DFT results

1. Al3BS6 in P63: HSEsol cell volume V (20 atoms) 447.2 Å³
2. Au4BiSb3Sr4 in P-43m: SevenNet-0 (machine-learned potential) unit cell volume (Z = 1) 355.5 Å³
3. CoCu2Pt2 in P-3m1: DFT (r2SCAN) volume of the unit cell 66.33 Å³, number of atoms in the cell 5
4. Ag3Bi2Cu3Sn2 in Pm: r2SCAN+SOC unit-cell volume 202.7 Å³, number of atoms in the cell 10
5. Al6C3N2 in R-3m: DFT (r2SCAN) unit cell volume (hexagonal axes) 356.1 Å³, number of atoms in the cell 33
6. CNb3Sn in Cmcm: PET-MAD-S 1.6 (machine-learned potential) unit-cell volume 327.3 Å³, number of formula units Z 4
7. Zr2Ta4Zn3C3 in C2/c: DFT (r2SCAN) unit cell volume (48 atoms) 712.8 Å³
8. MnGeO4 in Pmmm: DFT (r2SCAN) conventional cell volume 111.1 Å³, number of formula units Z 2, volume per atom 9.260 Å³
9. AgMg2Sn2 in I41/amd: DFT (PBEsol) conventional cell volume 461.6 Å³, number of formula units Z 4, volume per atom 23.08 Å³
10. TaHfW2N4 in Cm: DFT (r2SCAN) unit-cell volume (Z = 4) 342.2 Å³, volume per atom 10.69 Å³
11. cubic In2O3: PBE+D3 unit cell volume (Z = 16) 1070 Å³
12. BaSnS3 in P63/mmc: MACE-MPA-0 (machine-learned potential) cell volume 266.1 Å³, number of formula units Z 2
13. S3SnTeZr in P3m1: rVV10 unit cell volume 153.6 Å³, number of atoms in the cell 6
14. Pt2Se3Te in P3m1: PBE+D3(BJ) conventional cell volume 124.5 Å³, number of atoms in the cell 6
15. Cl18Er3Na3Sm2 in P-6: r2SCAN+rVV10 unit cell volume 585.5 Å³, number of atoms in the cell 26
16. TiRu3B2 in Pmm2: DFT (r2SCAN) cell volume 202.0 Å³, number of atoms in the cell 18, volume per atom 11.22 Å³
17. CdHgSTe in P3m1: PBEsol+D3 cell volume V (4 atoms) 115.4 Å³, volume per atom 28.85 Å³
18. C15 Al2Yb: PBE0 cell volume V (24 atoms) 505.2 Å³
19. CoIn2Lu in Cmcm: DFT (r2SCAN) unit cell volume 323.5 Å³, number of atoms in the cell 16
20. HfN3Zr2 in I4/mmm: DFT (r2SCAN) conventional cell volume 143.0 Å³, number of atoms in the cell 12
21. BrFILa in R3m: BEEF-vdW unit cell volume (hexagonal axes, 12 atoms) 379.6 Å³, volume per atom 31.63 Å³
22. HfTiSn2O6 in R3: hybrid DFT (HSE06) unit cell volume (hexagonal axes) 551.1 Å³, number of formula units Z 3
23. BiInO4 in P2/c: hybrid DFT (HSE06) volume of the conventional unit cell 155.3 Å³, number of atoms in the cell 12
24. GaNV2Zr in Cmcm: r2SCAN+D3(BJ)-ATM unit-cell volume 265.8 Å³, number of atoms in the cell 20, volume per atom 13.29 Å³
25. alpha-alane (AlH3): vdW-DF2 cell volume V (hexagonal axes) 223.0 Å³, number of atoms in the cell 24, volume per atom 9.290 Å³
26. SSb2Se in P3m1: r2SCAN+rVV10 unit cell volume 322.6 Å³, number of formula units Z 3
27. AlMgPd2 in Fm-3m: DFT (r2SCAN) volume of the unit cell 237.1 Å³, number of atoms in the cell 16
28. Co6TaV in P-6m2: SevenNet-l3i5 (machine-learned potential) cell volume V 91.98 Å³, number of formula units Z 1, volume per atom 11.50 Å³
29. LiZrIrSn in F-43m: PET-MAD-S 1.6 (machine-learned potential) cell volume (16 atoms) 270.9 Å³, volume per atom 16.93 Å³
30. CaO6Sr5 in C2/m: MACE-MPA-0 (machine-learned potential) conventional cell volume 407.7 Å³, number of atoms in the cell 24
31. Au4GeP10 in R3m: DFT (r2SCAN) unit cell volume (hexagonal axes) 855.5 Å³, number of atoms in the cell 45, volume per atom 19.01 Å³
32. BeGe2Li4Zn in R3m: DFT (r2SCAN) unit cell volume (hexagonal axes, 24 atoms) 317.0 Å³